With r2SCAN+rVV10, we obtain for the (310) surface of AgNbO(SeO3)2 (Cmcm) (ending in OSe (out of O2Se) over 2 O, half a plane of Ag, Se, 2 O, O (out of O2Se) and Nb2O2) a tensile surface stress τ averaged over in-plane directions of -0.3 N/m.

With r2SCAN+rVV10, we obtain for the (0001) surface of Ba3ScTe5 (P63/mcm) (ending in half a plane of ScTe2 over Ba3Te3) a tensile surface stress τ averaged over in-plane directions of -0.3 N/m.

With r2SCAN+rVV10, we obtain for the (001) surface plane of BaAu₂SbAs (P2₁/m) (half a layer of Au termination above Sb) a tensile surface stress τ averaged over in-plane directions of 0.3 N/m.

Calculations on the (110) surface plane of V₅As₃ (I4/mcm) (half a layer of As termination above 2 V) with DFT-r2SCAN yield a tensile surface stress τ averaged over in-plane directions of 2.3 N/m.

Calculations on the (11-1) surface plane of Ca₂RuO₄ (P2₁/c) (O termination above Ca) with DFT-r2SCAN yield a tensile surface stress τ averaged over in-plane directions of 0.6 N/m.

Calculations on the (001) surface of AlTi2O5 (Cmcm) (ending in Ti over O) with DFT-r2SCAN yield a tensile surface stress τ averaged over in-plane directions of 0.0 N/m.

With DFT-r2SCAN, we obtain for the (0001) surface plane of Ba₂MnIr₃O₁₂ (R-3m) (half a layer of Mn termination above Ba) a tensile surface stress τ averaged over in-plane directions of -1.2 N/m.

With DFT-r2SCAN, we obtain for the (10-12) surface plane of PtZn₂Ga (P6₃/mmc) (PtZn termination above Zn₂Ga₂) a tensile surface stress τ averaged over in-plane directions of 1.9 N/m.

Calculations on the (10-10) surface plane of Sr₂Pt₃In₄ (P-62m) (PtIn termination above Sr) with DFT-r2SCAN yield a tensile surface stress τ averaged over in-plane directions of 0.7 N/m.

Calculations on the (010) surface of NbSbF10 (P-1) (ending in F over F and F) with r2SCAN+rVV10 yield a tensile surface stress τ averaged over in-plane directions of 0.0 N/m.

Calculations on the (001) surface of HfCoGe (Pnma) (ending in Co over Ge) with DFT-r2SCAN yield a tensile surface stress τ averaged over in-plane directions of 2.6 N/m.

Calculations on the (10-1) surface plane of FeB₄O₇ (P2₁/m) (O termination above B) with r2SCAN+U yield a tensile surface stress τ averaged over in-plane directions of 2.8 N/m.

With r2SCAN+rVV10, we obtain for the (11-2) surface plane of La₆SiSe₂S₃ (C2/m) (La₆SiSe₂S₃ termination above La₆SiSe₂S₃) a tensile surface stress τ averaged over in-plane directions of 1.0 N/m.

Calculations on the (112) surface plane of CoIr (I4₁/amd) (CoIr termination above CoIr) with DFT-r2SCAN yield a tensile surface stress τ averaged over in-plane directions of 2.5 N/m.

With DFT-r2SCAN, we obtain for the (001) surface plane of BaPdIn₂ (Cmcm) (In termination above BaPd) a tensile surface stress τ averaged over in-plane directions of 0.4 N/m.

Calculations on the (100) surface plane of Sr₃Zn₄Ge₄ (Immm) (Sr₃Zn₄Ge₄ termination above Sr₃Zn₄Ge₄) with DFT-r2SCAN yield a tensile surface stress τ averaged over in-plane directions of 0.9 N/m.

With DFT-r2SCAN, we obtain for the (001) surface plane of BaAg (Pnma) (Ag termination above Ba) a tensile surface stress τ averaged over in-plane directions of 0.3 N/m.

With DFT-r2SCAN, we obtain for the (110) surface plane of fergusonite YNbO₄ (YO termination above O) a tensile surface stress τ averaged over in-plane directions of 1.4 N/m.

With r2SCAN+rVV10, we obtain for the (0001) surface plane of SrMg₂Sb₂ (P-3m1) (Mg termination above Sb) a tensile surface stress τ averaged over in-plane directions of 0.3 N/m.

With DFT-r2SCAN, we obtain for the (100) surface of L10 CoPt (P4/mmm) (ending in half a plane of Co over Pt) a tensile surface stress τ averaged over in-plane directions of 1.5 N/m.

With DFT-r2SCAN, we obtain for the (0001) surface plane of corundum-type Mg₄Ta₂O₉ (Mg termination above 3 O) a tensile surface stress τ averaged over in-plane directions of -3.1 N/m.